DFT results

When spinel ZnCr$_{2}$Se$_{4}$ is calculated with LAK, the magnetic moment per formula unit is 6.00 μB.

When CsCl-type LuPd is calculated with HSE06, the total spin moment is 0.3 μB/formula unit.

When tetragonal Pb$_{2}$RuNbO$_{6}$ in I4/m, tetragonal is calculated with LDA (remark: another spin order may be lower), the total spin moment per formula unit is 0.99 μB.

When La5Re3CoO16 in P-1 is calculated with PBE+U, the magnetic moment per formula unit is 1.0 μB.

When Rb2SiS3 in C2/m is calculated with PBE, the net magnetic moment is 0.00 μB/formula unit.

We ran r2SCAN on orthorhombic Fe$_{3}$Co$_{2}$Pt$_{4}$Ni in Pmm2, orthorhombic (remark: another spin order may be lower) and found that its net magnetic moment is 15.70 μB per formula unit.

We ran r²SCAN+rVV10 on Sc4ZrO in C2/c and found that its magnetic moment per formula unit is 0.00 μB.

When HoZnPO in P4/nmm is calculated with r2SCAN (remark: 4f moments left out), the net magnetic moment is 0.00 μB per formula unit.

When tetragonal Sr$_{2}$TiCrO$_{6}$ in P4/mmm, tetragonal is calculated with PBEsol (remark: other calculations of this phase find no net moment), the magnetic moment is 1.97 μB per formula unit.

When triclinic AgAuO$_{2}$H$_{2}$ in P1, triclinic is calculated with r²SCAN+rVV10, the net magnetisation is 0.00 μB per formula unit.

When orthorhombic Ti$_{2}$Mn$_{3}$Si$_{4}$ in Cmce, orthorhombic is calculated with r2SCAN, the total magnetic moment per formula unit is 3.75 μB.

We ran v2-sregTM on monoclinic Nd$_{2}$Ru$_{2}$Al$_{2}$C in C2/m, monoclinic (remark: another spin order may be lower) and found that its magnetic moment is 6.38 μB per formula unit.

We ran r²SCAN+rVV10 on TiNiSb in F-43m and found that its net moment is 0.00 μB/formula unit.

When trigonal WVSeTe$_{3}$ in P3m1, trigonal is calculated with vdW-DF-cx (remark: another spin order may be lower), the total spin moment is 0.82 μB/formula unit.

We ran r2SCAN on trigonal CuScP$_{2}$Se$_{6}$ in P31c, trigonal and found that its total magnetic moment is 0.00 μB/formula unit.

When In2Te3 in Imm2 is calculated with r²SCAN+rVV10, the magnetic moment per formula unit is 0.00 μB.

We ran r2SCAN on KCu(HSeO3)2Br in P2/c and found that its total spin moment is 0.00 μB per formula unit.

We ran PBEsol on monoclinic Co$_{5}$Ru$_{2}$ in C2/m, monoclinic (remark: another spin order may be lower) and found that its magnetic moment is 2.45 μB per formula unit.

We ran PBE0 on hexagonal aluminium metaborate in P6$_{3}$/m, hexagonal and found that its total magnetic moment is 0.00 μB/formula unit.

When cubic NbRhCo$_{4}$ in F-43m, cubic is calculated with LDA, the magnetic moment is 5.18 μB per formula unit.

We ran rev-vdW-DF2 on 1T-iron dichloride in P-3m1, trigonal and found that its magnetic moment is 0.00 μB/formula unit.

We ran HSE06 on monoclinic NiPtBi$_{2}$O$_{8}$ in P2/m, monoclinic (remark: other calculations of this phase find no net moment) and found that its magnetic moment is 1.95 μB/formula unit.

We ran PBE+U on tetragonal BaCuV$_{2}$F$_{11}$ in I4/m, tetragonal (remark: another spin order may be lower) and found that its net magnetic moment is 2.00 μB per formula unit.

We ran r2SCAN on orthorhombic Cu$_{2}$FeSiSe$_{4}$ in Pmn2$_{1}$, orthorhombic and found that its total spin moment is 0.00 μB/formula unit.